{"compound": "BaMg₃TiN₄ (barium magnesium titanium nitride)", "space_group": "Cm", "system": "substitutional aluminum on the titanium site", "method": "r2SCAN with HSE06 band edges", "remark": "further charges may be stable", "E(0/-) - E_VBM [eV]": 0.46, "E_CBM - E(0/-) [eV]": 2.87}
{"compound": "CsGaSe₃ (cesium gallium selenide)", "space_group": "P2₁/c", "system": "substitutional fluorine on the selenium site, on the 4e position, fractional coordinates 0.5, 0.67, 0.69", "method": "r2SCAN+rVV10 with HSE06 band edges", "remark": "further charges may be stable", "E(+/-) - E_VBM [eV]": 1.22, "E_CBM - E(+/-) [eV]": 1.51}
{"compound": "ZnBeGe₂N₄", "space_group": "I4̄", "system": "substitutional lithium on the zinc site", "method": "HSE06", "remark": "further charges may be stable", "E(0/-) - E_VBM [eV]": 0.47, "E_CBM - E(0/-) [eV]": 3.36}
{"compound": "SrTe₂F₁₀", "space_group": "C2/c", "system": "substitutional antimony on the tellurium site", "method": "HSE06", "E(+/-) - E_VBM [eV]": 3.05, "E_CBM - E(+/-) [eV]": 3.51}
{"compound": "ordered Hg₀.₂₅Cd₀.₇₅Se", "space_group": "P4̄3m", "system": "missing cadmium atom", "method": "r2SCAN+rVV10 with HSE06 band edges", "remark": "further charges may be stable", "E(2+/0) - E_VBM [eV]": 0.20, "E_CBM - E(2+/0) [eV]": 0.87, "E(0/2-) - E_VBM [eV]": 0.54, "E_CBM - E(0/2-) [eV]": 0.52}
{"compound": "SbAsSe3", "space_group": "Pnma", "system": "Sn on Sb's site", "method": "DD-RSH-CAM", "E(+/-) - E_VBM [eV]": 0.26, "E_CBM - E(+/-) [eV]": 0.58}
{"compound": "Nb2Pd3Se8", "space_group": "Pbam", "system": "W on Nb's site", "method": "r2SCAN with HSE06 band edges", "remark": "further charges may be stable", "E(+/0) - E_VBM [eV]": 0.97, "E_CBM - E(+/0) [eV]": 0.04}
{"compound": "SnB2O3F2", "space_group": "P31m", "system": "S on F's site", "method": "r2SCAN+rVV10 with HSE06 band edges", "remark": "further charges may be stable", "E(0/-) - E_VBM [eV]": 2.18, "E_CBM - E(0/-) [eV]": 3.62}
{"compound": "Ba₂WO₃F₄", "space_group": "Cc", "system": "fluorine antisite on the oxygen site, Wyckoff site 4a, x = 0.06, y = 0.41, z = 0.18", "method": "HSE06", "E(+/0) - E_VBM [eV]": 3.73, "E_CBM - E(+/0) [eV]": 1.56, "E(0/-) - E_VBM [eV]": 5.23, "E_CBM - E(0/-) [eV]": 0.06}
{"compound": "CuHg₂InS₄ (copper mercury indium sulfide)", "space_group": "Pmn2₁", "system": "substitutional magnesium on the copper site", "method": "r2SCAN with HSE06 band edges", "E(+/0) - E_VBM [eV]": 0.72, "E_CBM - E(+/0) [eV]": 0.00}
{"compound": "β-gallia", "space_group": "C2/m", "system": "substitutional tin on the gallium site complexed with a native oxygen interstitial", "method": "r²SCAN", "remark": "Sn_Ga–O_i(+1) is lower with its parts further apart", "E(2+/+) - E_VBM [eV]": 0.28, "E(+/-) - E_VBM [eV]": 1.68}
{"compound": "zinc-blende InP", "space_group": "F-43m", "system": "N on P's site next to a vacancy of In", "method": "HSE06", "remark": "the host may rearrange around N_P–v_In(+5); N_P–v_In(+3) can rearrange into a lower defect; the host may rearrange around N_P–v_In(+3); N_P–v_In can rearrange into a lower defect; at or just beyond a band edge in HSE06", "E(5+/3+) - E_VBM [eV]": 0.01, "E_CBM - E(5+/3+) [eV]": 1.35}
{"compound": "Li₆Ho(BO₃)₃", "space_group": "P2₁/c", "system": "missing oxygen atom, on the 4e position, fractional coordinates 0.41, 0.55, 0.32", "method": "DD-RSH-CAM", "remark": "4f levels left out", "E(2+/+) - E_VBM [eV]": 4.93, "E_CBM - E(2+/+) [eV]": 4.19, "E(+/0) - E_VBM [eV]": 5.26, "E_CBM - E(+/0) [eV]": 3.86, "E(0/-) - E_VBM [eV]": 8.04, "E_CBM - E(0/-) [eV]": 1.08}
{"compound": "ordered LiTa₀.₅Nb₀.₅O₃", "space_group": "R3", "system": "missing oxygen atom, 9b site (0.05, 0.34, 0.78)", "method": "HSE06", "remark": "further charges may be stable", "E(2+/+) - E_VBM [eV]": 4.30, "E_CBM - E(2+/+) [eV]": 0.85, "E(+/0) - E_VBM [eV]": 4.47, "E_CBM - E(+/0) [eV]": 0.68}
{"compound": "AgNiSbS₃", "space_group": "P2₁2₁2₁", "system": "substitutional strontium on the silver site", "method": "HSE06", "E(+/0) - E_VBM [eV]": 1.33, "E_CBM - E(+/0) [eV]": 0.39}
{"compound": "paratellurite (tellurium(IV) oxide)", "system": "substitutional antimony on the tellurium site", "method": "HSE06", "E(+/-) - E_VBM [eV]": 1.20, "E_CBM - E(+/-) [eV]": 2.96}